{"compound": "As7Ga8P", "space_group": "F-43m", "system": "P antisite on the As site (PAs), 4a site at x = 0, y = 0, z = 0, growth conditions giving the lowest defect formation energy", "method": "r2SCAN with HSE06 band edges", "formation energy with Fermi level at valence band top (charge 0) [eV]": 0.04}
{"compound": "sinnerite (As4Cu6S9)", "system": "Cu self-interstitial (Cu_i), growth conditions most conducive to defect formation", "method": "r2SCAN with HSE06 band edges", "formation energy with Fermi level at valence band top (charge +1) [eV]": 1.04, "formation energy with Fermi level at valence band top (charge -1) [eV]": 2.07}
{"compound": "bytízite (Cu3SbSe3)", "system": "substitutional Co on the Cu site (CoCu), 4c site (0.21, 0.25, 0.05), most favorable growth conditions for this defect", "method": "r2SCAN with HSE06 band edges", "formation energy with Fermi level at valence band top (charge 0) [eV]": 0.78, "formation energy with Fermi level at valence band top (charge -1) [eV]": 1.83, "formation energy with Fermi level at valence band top (charge -2) [eV]": 3.06}
{"compound": "Al3B4HoO12", "space_group": "R32", "system": "B antisite on the Al site (BAl), growth conditions most conducive to defect formation", "method": "r2SCAN with HSE06 band edges", "remark": "further charges may be stable", "formation energy with Fermi level at valence band top (charge 0) [eV]": 2.85, "formation energy with Fermi level at valence band top (charge -1) [eV]": 9.30, "formation energy with Fermi level at valence band top (charge -2) [eV]": 14.87}
{"compound": "C6H4Ag2N2O5", "space_group": "P21/c", "system": "Ag vacancy (VAg), position 4e, fractional coordinates 0.02, 0.11, 0.47, with the crystal's decomposition phases as atomic reservoirs", "method": "r2SCAN+rVV10 with HSE06 band edges", "remark": "further charges may be stable", "formation energy with Fermi level at valence band top (charge -1) [eV]": 2.05}
{"compound": "AgAsO4Zn", "space_group": "I-4", "system": "substitutional Li on the Zn site (LiZn), chemical potentials set by the host's decomposition products", "method": "r2SCAN with HSE06 band edges", "remark": "further charges may be stable", "formation energy with Fermi level at valence band top (charge 0) [eV]": 0.97, "formation energy with Fermi level at valence band top (charge -1) [eV]": 2.30}
{"compound": "Li8O6Pb", "space_group": "R-3", "system": "substitutional N on the O site (NO), growth conditions most conducive to defect formation", "method": "r2SCAN with HSE06 band edges", "remark": "further charges may be stable", "formation energy with Fermi level at valence band top (charge +3) [eV]": 1.86, "formation energy with Fermi level at valence band top (charge +1) [eV]": 3.49, "formation energy with Fermi level at valence band top (charge 0) [eV]": 4.81, "formation energy with Fermi level at valence band top (charge -1) [eV]": 7.31}
{"compound": "AsIn3P2", "space_group": "Cc", "system": "substitutional O on the P site (OP), 4a site at x = 0.38, y = 0.42, z = 0.13, growth conditions giving the lowest defect formation energy", "method": "r2SCAN+rVV10 with HSE06 band edges", "formation energy with Fermi level at valence band top (charge +1) [eV]": 0.89, "formation energy with Fermi level at valence band top (charge 0) [eV]": 1.87, "formation energy with Fermi level at valence band top (charge -1) [eV]": 3.14}
{"compound": "β-N4Si3", "space_group": "P63/m", "system": "substitutional Au on the Si site (AuSi), growth conditions most conducive to defect formation", "method": "r2SCAN with HSE06 band edges", "formation energy with Fermi level at valence band top (charge +1) [eV]": 8.41, "formation energy with Fermi level at valence band top (charge 0) [eV]": 9.09, "formation energy with Fermi level at valence band top (charge -1) [eV]": 10.66, "formation energy with Fermi level at valence band top (charge -2) [eV]": 13.27, "formation energy with Fermi level at valence band top (charge -3) [eV]": 16.65}
{"compound": "C21H14BrClN2", "space_group": "P-1", "system": "Se on Cl's site, in equilibrium with the phases into which the crystal would decompose", "method": "r2SCAN+rVV10 with HSE06 band edges", "formation energy with Fermi level at valence band top (charge +1) [eV]": 0.02, "formation energy with Fermi level at valence band top (charge 0) [eV]": 0.09, "formation energy with Fermi level at valence band top (charge -1) [eV]": 2.35}
{"compound": "Sr5Ge2N6", "space_group": "C2/c", "system": "O on N's site, site 8f at 0.06 0.46 0.37, in equilibrium with the phases into which the crystal would decompose", "method": "r2SCAN with HSE06 band edges", "formation energy with Fermi level at valence band top (charge +1) [eV]": -0.65, "formation energy with Fermi level at valence band top (charge 0) [eV]": 1.85, "formation energy with Fermi level at valence band top (charge -1) [eV]": 4.75}
{"compound": "Ca2SiS4", "space_group": "Pnma", "system": "F on S's site, site 8d at 0.17 0.54 0.27, in the growth that favours it most", "method": "r2SCAN with HSE06 band edges", "formation energy with Fermi level at valence band top (charge +1) [eV]": -0.93, "formation energy with Fermi level at valence band top (charge 0) [eV]": 2.10, "formation energy with Fermi level at valence band top (charge -1) [eV]": 4.78}
{"compound": "orthoenstatite-type GeMgO3", "system": "O self-interstitial (O_i), growth conditions most conducive to defect formation", "method": "r2SCAN with HSE06 band edges", "formation energy with Fermi level at valence band top (charge +1) [eV]": 1.98, "formation energy with Fermi level at valence band top (charge 0) [eV]": 3.14, "formation energy with Fermi level at valence band top (charge -1) [eV]": 5.64, "formation energy with Fermi level at valence band top (charge -2) [eV]": 8.73}
{"compound": "Bi3Al5O12", "space_group": "Ia-3d", "system": "Mg on Al's site, site 16a at 0 0 0, in the growth that favours it most", "method": "r2SCAN with HSE06 band edges", "remark": "further charges may be stable", "formation energy with Fermi level at valence band top (charge -1) [eV]": 1.39}
{"compound": "double perovskite MgO6Sr2W", "space_group": "I4/m", "system": "substitutional Al on the Mg site (AlMg), growth conditions most conducive to defect formation", "method": "r2SCAN with HSE06 band edges", "remark": "further charges may be stable", "formation energy with Fermi level at valence band top (charge +1) [eV]": -3.51, "formation energy with Fermi level at valence band top (charge 0) [eV]": 0.33}
{"compound": "N2O3Ti3", "space_group": "Cm", "system": "substitutional F on the O site (FO), 2a site (0.91, 0, 0.56), in equilibrium with the host's decomposition products", "method": "r2SCAN with HSE06 band edges", "formation energy with Fermi level at valence band top (charge 0) [eV]": 0.92}
{"compound": "alpha-O6P2Zn", "system": "substitutional C on the O site (CO), Wyckoff position 8f (0.15, 0.26, 0.19), at the chemical potential limit most favorable to the defect", "method": "r2SCAN with HSE06 band edges", "formation energy with Fermi level at valence band top (charge +1) [eV]": 1.79, "formation energy with Fermi level at valence band top (charge -1) [eV]": 7.85, "formation energy with Fermi level at valence band top (charge -2) [eV]": 11.82}
{"compound": "Bi2O6Te", "space_group": "P21/c", "system": "O self-interstitial (O_i), chemical potentials set by the host's decomposition products", "method": "r2SCAN with HSE06 band edges", "formation energy with Fermi level at valence band top (charge +2) [eV]": -0.96, "formation energy with Fermi level at valence band top (charge +1) [eV]": -0.17, "formation energy with Fermi level at valence band top (charge 0) [eV]": 1.42, "formation energy with Fermi level at valence band top (charge -2) [eV]": 6.39}
{"compound": "Ba2FInO3", "space_group": "P4/nmm", "system": "substitutional Mg on the In site (MgIn), growth conditions most conducive to defect formation", "method": "r2SCAN with HSE06 band edges", "remark": "further charges may be stable", "formation energy with Fermi level at valence band top (charge -1) [eV]": 1.38}
{"compound": "Li8N2Te", "space_group": "I41md", "system": "Te antisite on the N site (TeN), growth conditions most conducive to defect formation", "method": "r2SCAN with HSE06 band edges", "remark": "further charges may be stable", "formation energy with Fermi level at valence band top (charge +1) [eV]": 0.57, "formation energy with Fermi level at valence band top (charge 0) [eV]": 3.93}
{"compound": "As3Ga4Sb", "space_group": "P-43m", "system": "As vacancy (VAs), growth conditions most conducive to defect formation", "method": "r2SCAN+rVV10 with HSE06 band edges", "formation energy with Fermi level at valence band top (charge +3) [eV]": 2.79, "formation energy with Fermi level at valence band top (charge +2) [eV]": 2.70, "formation energy with Fermi level at valence band top (charge +1) [eV]": 1.98, "formation energy with Fermi level at valence band top (charge -1) [eV]": 2.34, "formation energy with Fermi level at valence band top (charge -2) [eV]": 3.77}
{"compound": "Sr2In2O5", "space_group": "C2/m", "system": "La on Sr's site, in the growth that favours it most", "method": "r2SCAN with HSE06 band edges", "formation energy with Fermi level at valence band top (charge +1) [eV]": -2.25, "formation energy with Fermi level at valence band top (charge 0) [eV]": 0.76}
{"compound": "t-Se", "system": "As at a substitutional site (AsSe), growth conditions most conducive to defect formation", "method": "r2SCAN+rVV10 with HSE06 band edges", "formation energy with Fermi level at valence band top (charge -1) [eV]": 1.39}
{"compound": "AlO4Ta", "space_group": "I41md", "system": "Al vacancy (VAl), growth conditions most conducive to defect formation", "method": "r2SCAN with HSE06 band edges", "formation energy with Fermi level at valence band top (charge +3) [eV]": 4.80, "formation energy with Fermi level at valence band top (charge +2) [eV]": 4.60, "formation energy with Fermi level at valence band top (charge +1) [eV]": 5.36, "formation energy with Fermi level at valence band top (charge 0) [eV]": 5.94, "formation energy with Fermi level at valence band top (charge -2) [eV]": 7.60, "formation energy with Fermi level at valence band top (charge -3) [eV]": 8.61}
{"compound": "Cu2HfTe3", "space_group": "C2/m", "system": "substitutional I on the Te site (ITe), 4i, frac. coords. 0.42 0 0.64, growth conditions minimizing the defect's E_form", "method": "r2SCAN with HSE06 band edges", "formation energy with Fermi level at valence band top (charge +1) [eV]": 0.80, "formation energy with Fermi level at valence band top (charge 0) [eV]": 1.29}
{"compound": "Li4O5U", "space_group": "I4/m", "system": "Li vacancy (VLi), growth conditions most conducive to defect formation", "method": "r2SCAN with HSE06 band edges", "remark": "further charges may be stable", "formation energy with Fermi level at valence band top (charge +1) [eV]": 2.47, "formation energy with Fermi level at valence band top (charge 0) [eV]": 2.03, "formation energy with Fermi level at valence band top (charge -1) [eV]": 2.87}
{"compound": "HgMg4S5", "space_group": "R3m", "system": "Hg vacancy (VHg), growth conditions most conducive to defect formation", "method": "r2SCAN with HSE06 band edges", "remark": "further charges may be stable", "formation energy with Fermi level at valence band top (charge +2) [eV]": 1.01, "formation energy with Fermi level at valence band top (charge 0) [eV]": 1.71, "formation energy with Fermi level at valence band top (charge -1) [eV]": 2.54, "formation energy with Fermi level at valence band top (charge -2) [eV]": 3.82}
{"compound": "CdZn4O5", "space_group": "I-4m2", "system": "Zn vacancy, site 4e at 0 0 0.2, in the growth that favours it most", "method": "r2SCAN with HSE06 band edges", "formation energy with Fermi level at valence band top (charge +2) [eV]": 4.08, "formation energy with Fermi level at valence band top (charge -2) [eV]": 6.66}
{"compound": "BaGa2Ge2O8", "space_group": "P21/c", "system": "Ga antisite on the Ge site (GaGe), 4e (0.06, 0.08, 0.74), under optimal growth conditions for forming this defect", "method": "r2SCAN with HSE06 band edges", "remark": "further charges may be stable", "formation energy with Fermi level at valence band top (charge 0) [eV]": 1.72, "formation energy with Fermi level at valence band top (charge -1) [eV]": 3.84}
{"compound": "Al2S4Sr", "space_group": "Fddd", "system": "Al vacancy (VAl), Wyckoff site 32h, x = 0.08, y = 0.3, z = 0.25, growth conditions giving the lowest defect formation energy", "method": "r2SCAN with HSE06 band edges", "remark": "further charges may be stable", "formation energy with Fermi level at valence band top (charge +3) [eV]": -0.35, "formation energy with Fermi level at valence band top (charge +2) [eV]": -0.03, "formation energy with Fermi level at valence band top (charge +1) [eV]": 0.80, "formation energy with Fermi level at valence band top (charge -1) [eV]": 4.59, "formation energy with Fermi level at valence band top (charge -2) [eV]": 6.74, "formation energy with Fermi level at valence band top (charge -3) [eV]": 9.71}
{"compound": "BGeLiO4", "space_group": "I-4", "system": "Ge vacancy (VGe), growth conditions most conducive to defect formation", "method": "r2SCAN with HSE06 band edges", "formation energy with Fermi level at valence band top (charge -2) [eV]": 13.29, "formation energy with Fermi level at valence band top (charge -3) [eV]": 16.01, "formation energy with Fermi level at valence band top (charge -4) [eV]": 20.75}
{"compound": "Rb2Te3", "space_group": "Pnma", "system": "Rb vacancy (VRb), growth conditions most conducive to defect formation", "method": "r2SCAN+rVV10 with HSE06 band edges", "remark": "further charges may be stable", "formation energy with Fermi level at valence band top (charge -1) [eV]": 1.27}